DFT results

With PET-MAD-S 1.6 (machine-learned potential), we obtain for tetragonal In₂PSb in I-42d, tetragonal a K0 of 53 GPa.